film of Pt$_{2}$Si(100) [I4/mmm] on HfO$_{2}$(111) [P2$_{1}$/c] by r2SCAN+rVV10 (remark: this method failed a lab check: work of separation) -> work of separation 1.46 J/m²
Fd-3m TiW(111) [bcc (111)] on Pnma Ni3B(010) by r2SCAN+rVV10 -> work of separation 6.23 J/m², shortest distance across 2.36 Å, contact potential -1.00 eV